hybrid DFT (HSE06) predicts that CsIBr2 (cesium dibromoiodate(I)) [Pnma, No. 62] has a calculated least direct gap of 3.17 eV.
hybrid DFT (HSE06) gives Cu2BeS2 [I-42d] a calculated least direct gap of 2.50 eV.
hybrid DFT (HSE06) predicts that KCuO2 [Cmcm] has a calculated least direct gap of 3.40 eV, a density of 3.18 g/cm³ and an energy above competing phases of -53 meV/atom.
r2SCANh predicts that Al2BaO7Sb2 [R32, No. 155] has a calculated least direct gap of 4.72 eV, a density of 4.42 g/cm³ and an energy above competing phases of 4 meV/atom.
hybrid DFT (HSE06) predicts that F4GeSr [P4/nmm, No. 129] has a calculated least direct gap of 5.32 eV.
hybrid DFT (HSE06) gives LiNbO3-type zinc tin trioxide a calculated least direct gap of 3.20 eV and a density of 6.87 g/cm³. Experimentally, it has a band gap of 3.4 eV.
r2SCAN+U predicts that CuO6TiY2 [P2_1/c, No. 14] has a calculated least direct gap of 1.03 eV.
r2SCAN+U predicts that Fe(OH)3 (iron(III) hydroxide) [R3c, No. 161] has a calculated least direct gap of 3.09 eV.